A15 trichromium silicide by HSEsol => site-resolved spin magnetic moment of Cr 3.15 Bohr magnetons